First-principles data

crystal  symmetry  functional  result
Zn3AgIr2  #65  DFT-HSE06  cell volume V (Z = 2) 170.1 Å³; volume per atom 14.17 Å³
W2MoSi6  C2/m  PET-MAD-S 1.6 (machine-learned potential)  cell volume V 239.7 Å³; number of formula units Z 2